DFT results

Q: What does r2SCAN meta-GGA give for BaCa2LaIn4 [R-3m]?
A: The 450 nm reflectance is 64 %, the 550 nm reflectance is 63 %, the 633 nm reflectance is 63 % and the 650 nm reflectance is 62 %.